Q: What does r2SCAN+rVV10 give for P2/c LuTaO4(11-1) on Pnnm CaBr2(100)?
A: The interfacial work of separation is 0.44 J/m2, the shortest distance across the interface is 2.28 Å and the interface dipole Δ is -1.24 eV.

Task: estimate the r2SCAN+rVV10 result for BaS (100) [Fm-3m]/LaSF (001) [P4/nmm].
Answer: interfacial work of separation 0.349 J/m2, shortest distance across the interface 3.21 Å and interface dipole Δ -0.632 eV

Task: estimate the r2SCAN+rVV10 result for Ti3InN (100) [Pm-3m]/LiI (100) [Fm-3m] (remark: this method failed a lab check: work of separation).
Answer: interfacial work of separation 0.815 J/m2

Q: What does r2SCAN+rVV10 give for HfSe2 (0001) [P-3m1]/TeO2 (101) [P4_12_12], coincidence cell 2?
A: The interfacial work of separation is 0.241 J/m2, the shortest distance across the interface is 3.23 Å and the interface dipole Δ is -0.121 eV.